Calculated properties

isotropic Eliashberg theory in r²SCAN predicts that La₂Y (space group I4/mmm) (spin-orbit: if heavy) (remark: relaxed again to a volume 9% larger than its try's) has a superconducting critical temperature T_c (isotropic Migdal–Eliashberg, r2SCAN, with any spin–orbit coupling correction) of 11.5 K.
Eliashberg theory (on r²SCAN's linear response, with PBEsol's spin-orbit correction) predicts that SrPb2Sn2 (space group Cmcm) (spin-orbit: if heavy) has a superconducting critical temperature T_c (isotropic Migdal–Eliashberg, r2SCAN, with any spin–orbit coupling correction) of 3.4 K, a r2SCAN superconducting critical temperature from the anisotropic Eliashberg equations with any spin–orbit coupling (SOC) correction applied of 3.5 K, a total EPC strength of 0.91, an electron-phonon-coupling-weighted log-average phonon energy of 6.1 meV, a Sommerfeld coefficient γ (r2SCAN, SOC-corrected where applicable) of 10.10 mJ/(mol K²) and a London magnetic penetration depth of the defect-free crystal (r2SCAN plus any SOC correction) of 82 nm.
Eliashberg theory (on r²SCAN's linear response, with PBEsol's spin-orbit correction) gives Ti4NbTe4 (space group I4/m) (spin-orbit: if heavy) a superconducting critical temperature T_c (isotropic Migdal–Eliashberg, r2SCAN, with any spin–orbit coupling correction) of 0.4 K, a r2SCAN superconducting critical temperature from the anisotropic Eliashberg equations with any spin–orbit coupling (SOC) correction applied of 0.5 K, a r2SCAN electron-phonon coupling constant λ including any spin-orbit correction of 0.43, an ω_log (r2SCAN, with any SOC correction) of 15.6 meV, a Sommerfeld coefficient γ (r2SCAN, SOC-corrected where applicable) of 20.89 mJ/(mol K²) and a London magnetic penetration depth of the defect-free crystal (r2SCAN plus any SOC correction) of 113 nm.
isotropic Eliashberg theory in r²SCAN gives Y₆Al₂O (space group Fm3̄m) (spin-orbit: if heavy) a superconducting critical temperature T_c (isotropic Migdal–Eliashberg, r2SCAN, with any spin–orbit coupling correction) of 1.8 K.